Computed values

Within r2SCAN+rVV10, a cubic YSe(100)/α-W(110) junction is found to have a work per unit area to separate the interface into two free surfaces of 1.99 J/m2, a shortest nearest-neighbour distance across the interface of 2.79 Å and a contact potential difference Φ(YSe) − Φ(W) of -2.21 eV.
Within r2SCAN+rVV10, a hexagonal LaZn5(10-10)/orthorhombic Sr2Nb2O7(010) junction (remark: this method failed a lab check: work of separation) is found to have a work per unit area to separate the interface into two free surfaces of 1.33 J/m2.
a rhombohedral Pt3Te4(0001)/trigonal MgBr2(0001) junction was studied in r2SCAN+rVV10 (remark: this method failed a lab check: work of separation), where its work per unit area to separate the interface into two free surfaces equals 0.217 J/m2.
Within r2SCAN+rVV10, Ta2B(101) with a Ba(110) overlayer is found to have a reversible work per unit area to separate the interface into two free surfaces of 1.99 J/m2, a work of adhesion (capped at twice the metal surface energy) of 0.80 J/m2, an equilibrium wetting angle θeq of 0 deg and an interlayer distance at the interface of 2.35 Å.
a cubic BaS(100)/rhombohedral TlErS2(0001) junction was studied in r2SCAN+rVV10, where its work per unit area to separate the interface into two free surfaces equals 0.21 J/m2, its shortest nearest-neighbour distance across the interface equals 3.36 Å and its interface dipole potential equals -0.26 eV.
Within r2SCAN+rVV10, Cmc21 MoP2(111) on Fm-3m Mg2Si(111) (remark: this method failed a lab check: work of separation) is found to have a work per unit area to separate the interface into two free surfaces of 1.43 J/m2.
a rhombohedral NaInS2(10-14)/rhombohedral TlBiS2(01-12) junction was studied in r2SCAN+rVV10, where its work per unit area to separate the interface into two free surfaces equals 0.62 J/m2, its shortest nearest-neighbour distance across the interface equals 2.58 Å and its interface dipole potential equals -0.69 eV.
VC(001) with a TiN(001) overlayer was studied in r2SCAN+rVV10, where its reversible work per unit area to separate the interface into two free surfaces equals 1.49 J/m2, its work of adhesion (capped at twice the metal surface energy) equals 1.49 J/m2, its equilibrium wetting angle θeq equals 99.6 deg and its interlayer distance at the interface equals 2.48 Å.